Q: What does r²SCAN give for TiNb5C4 (space group C2/m)?
A: The superconducting pairing gap is 0.022 meV, the London magnetic penetration depth is 75 nm, the coherence length is 2500 nm, the electronic specific heat coefficient γ including electron-phonon enhancement is 12 mJ/(K² mol of formula units), the D(E_F) including both spins is 0.37 per eV per atom and the Drude plasma energy is 3.1 eV.

Q: What does r²SCAN give for YNiGa5 (space group P4/mmm)?
A: The superconducting pairing gap is 0.12 meV, the London magnetic penetration depth is 41 nm, the coherence length is 920 nm, the electronic specific heat coefficient γ including electron-phonon enhancement is 8.5 mJ/(K² mol of formula units), the D(E_F) including both spins is 0.35 per eV per atom and the Drude plasma energy is 5.9 eV.